Formula & Symmetry & Theory & Result \\
\hline
Sr3N2Te & #11 & DFT (r2SCAN) & unit-cell volume (Z = 2) 304.0 Å³ \\
RhTi3C2 & #194 & DFT (r2SCAN) & unit-cell volume 142.2 Å³; number of formula units Z 2; volume per atom 11.85 Å³ \\
PtSeO3 & P21/m & rev-vdW-DF2 & unit-cell volume 148.3 Å³; number of atoms in the cell 10 \\
WOCl3 (tungsten oxytrichloride) & #63 & optPBE-vdW & unit-cell volume 464.7 Å³; number of atoms in the cell 20 \\
NiLaSi & #109 & WC & unit-cell volume (Z = 4) 236.4 Å³ \\
TiPtS2Se2 & P3m1 & optB88-vdW & unit-cell volume 126.4 Å³; number of atoms in the cell 6; volume per atom 21.07 Å³ \\
IrS2 (iridium disulfide) & #62 & DFT (PBE) & unit-cell volume 410.6 Å³; number of formula units Z 8; volume per atom 17.11 Å³ \\
NiCo2Ge2 & #160 & SevenNet-l3i5 (machine-learned potential) & unit-cell volume (hexagonal axes) 181.7 Å³; number of formula units Z 3 \\
Y3ScGa2Se6 & Cm & PET-OMAD-S (machine-learned potential) & unit-cell volume (Z = 2) 556.8 Å³; volume per atom 23.20 Å³ \\
CaBe8N6 & I4/mmm & DFT (r2SCAN) & unit-cell volume (Z = 2) 258.6 Å³ \\
CdMg3O4 & #221 & MACE-MPA-0+D3(BJ) (machine-learned potential) & unit-cell volume 85.20 Å³; number of atoms in the cell 8 \\
ZnCd2MgTe2Se2 & #1 & DFT (PBE) & unit-cell volume 247.1 Å³; number of formula units Z 1 \\
Zn3CuPt & #15 & DFT (r2SCAN) & unit-cell volume (20 atoms) 269.8 Å³ \\
Ni2P (dinickel phosphide) & #225 & DFT (PBEsol) & unit-cell volume 139.6 Å³; number of formula units Z 4 \\
Al4SiC4 & #186 & DFT (r2SCAN) & unit-cell volume 201.8 Å³; number of formula units Z 2 \\
Ni4VP2 & #136 & DFT (r2SCAN) & unit-cell volume 160.9 Å³; number of atoms in the cell 14 \\
WSiO4 & I-4m2 & SOGGA11 & unit-cell volume (12 atoms) 130.3 Å³ \\
SnTiO4 & #35 & DFT (r2SCAN) & unit-cell volume 135.6 Å³; number of atoms in the cell 12; volume per atom 11.30 Å³ \\
AlGa3Ni2La2 & #65 & DFT (PBE) & unit-cell volume (16 atoms) 321.7 Å³ \\
Al4AuNa3Si8O24 & #3 & DFT (r2SCAN) & unit-cell volume 408.4 Å³; number of formula units Z 1 \\
ZrTi3Co2Ge2 & Pm & PET-OMat-S (machine-learned potential) & unit-cell volume 125.6 Å³; number of atoms in the cell 8; volume per atom 15.70 Å³ \\
Pb15Nb2Se3 & #187 & DFT (r2SCAN) & unit-cell volume 570.2 Å³; number of formula units Z 1; volume per atom 28.51 Å³ \\
CuLiCs2Cl6 & #139 & r2SCAN+rVV10 & unit-cell volume (20 atoms) 522.8 Å³; volume per atom 26.14 Å³ \\
Ni6MgAs2P2 & #38 & DFT (PBEsol) & unit-cell volume 272.4 Å³; number of atoms in the cell 22 \\
Nb2BeB & Amm2 & DFT (r2SCAN) & unit-cell volume 97.92 Å³; number of formula units Z 2; volume per atom 12.24 Å³ \\
Be4RbAs3 & #123 & BEEF-vdW & unit-cell volume (8 atoms) 147.7 Å³ \\
MgNa2S2 & #72 & r2SCANh & unit-cell volume 447.6 Å³; number of formula units Z 4; volume per atom 22.38 Å³ \\
LiNbO2 (lithium niobite) & #194 & MS0 & unit-cell volume (8 atoms) 75.63 Å³; volume per atom 9.454 Å³ \\
ScNi2Si2 & Fmmm & DFT-LDA & unit-cell volume (20 atoms) 263.4 Å³ \\
CuNiCo2 & #44 & DFT (PBEsol) & unit-cell volume (8 atoms) 85.02 Å³; volume per atom 10.63 Å³ \\
TaTiGe2 & #25 & DFT (PBEsol) & unit-cell volume (4 atoms) 64.25 Å³; volume per atom 16.06 Å³ \\
Zn3Sb2 & P42/nmc & r2SCAN+rVV10 & unit-cell volume 969.6 Å³; number of atoms in the cell 40; volume per atom 24.24 Å³ \\